With PBEsol, we obtain for Cu₂SrSe₂ (space group P3̄m1, #164) a lowest ω_opt(Γ) (< 0 if imaginary) of 40.89 1/cm. With HSE06, we obtain for the (100) surface of Mn3Zn2Ga2 (space group C2/m) (4.5 Å film) (remark: doubtful: it includes the strain energy of another functional's geometry) a surface formation energy of 1.25 J/m^2. With HSE06, we obtain for a substitutional fluorine impurity at the oxygen site in MgZn₂(AsO₄)₂ (space group P2₁/c, #14) (4e Wyckoff site, (x, y, z) = (0.28, 0.64, 0.46)) an E(+/-) - E_VBM of 3.60 eV and an E_CBM - E(+/-) of 1.29 eV. With r²SCAN, we obtain for VRuGe (space group P3̄m1, #164) a real part of the dielectric function at 633 nm of 6.8 and an imaginary part of the dielectric function at 633 nm of 26. Calculations on GdCuW₂O₈ (space group P1̄, #2) with r²SCAN yield an energy above hull (E_hull) of 21 meV per atom, a cohesive energy per atom of 6.32 eV atom⁻¹, a density of 7.90 g/cc and a ΔHf (incl. SOC) of -2.428 eV atom⁻¹. Calculations on In2S3 (space group P61) (at 600 K) with r²SCAN+rVV10 yield a frequency at 50% cumulative lattice thermal conductivity for 100 nm grains of 28 1/cm and a frequency at 90% cumulative lattice thermal conductivity for 100 nm grains of 73 1/cm. Calculations on LiBiPd₂O₄ (space group P4/nmm, #129) (temp. 600 K) with r²SCAN yield a median mean free path of heat-carrying phonons of 42 nm, a median vg (heat carriers) of 1.8 km/s and a median lifetime of the phonons responsible for heat conduction of 20 ps. Calculations on Sc₈N₅ (space group R3̄m, #166) with r²SCAN yield an electron–phonon coupling constant times mean square phonon energy (r2SCAN, including any spin–orbit correction) of 495 meV² and a r2SCAN logarithmically averaged phonon energy ħω_log, with the spin-orbit coupling correction if any of 33.3 meV. With r²SCAN, we obtain for the (201̄) facet of Ag₃IO₆ (space group C2/m, #12) a work function φ of 6.92 eV. Calculations on LaPtPdIn₂ (space group P4/nmm, #129) (strained +1.5% in shear between [110] and [001]) with SevenNet-l3i5 (machine-learned potential) yield an energy relative to the unstrained structure of 0.154 meV per atom and a shear stress τ of 0.147 GPa. Calculations on a substitutional phosphorus impurity at the sulfur site in BeZnS₂ (space group P4̄m2, #115) (substituted fraction x = 1/16) with r²SCAN+D3(BJ)-ATM yield a total spin magnetic moment of the cell of 1 Bohr magnetons and a highest spin moment of any atom of 0.288 Bohr magnetons. With r²SCAN+rVV10, we obtain for CaLa₂Bi₃ (space group Immm, #71) a compression modulus of 46 GPa.